Computed values

Calculations on ZrTiNi2Si2 (#115) (at the lattice parameters of ZrTiPt2Si2) with DFT (r2SCAN) (remark: doubtful) yield a mean electron mass of 0.86 electron masses.
With DFT (r2SCAN), we obtain for Na4AuI2Cl (#10) a mean electron mass of 0.38 electron masses.